Calculated properties

HSE06 gives Al4As2PSb [No. 82] (on the lattice of Ga4As2PSb) a lowest optical phonon at the zone centre (negative if imaginary) of 99.21 cm⁻¹.

r2SCAN with HSE06 band edges predicts that an O self-interstitial (O_i) in scheelite-type CaMoO4 [No. 88] (in the growth that favours it most) (remark: further charges may be stable) has a formation energy with Fermi level at valence band top (charge +1) of 1.62 eV, a formation energy with Fermi level at valence band top (charge 0) of 2.79 eV and a formation energy with Fermi level at valence band top (charge -2) of 8.94 eV.

r2SCAN+rVV10 predicts that SrLaAuTeSe2 [No. 63] has an energy above hull of 104 meV/atom, a cohesive energy of 4.62 eV/atom, a density of 6.69 g/cm³ and a formation energy with spin-orbit coupling of -1.636 eV/atom.

BEEF-vdW gives NbIr [P2/m] a density of states within about 0.2 eV of the Fermi level of 0.996 states/eV per atom.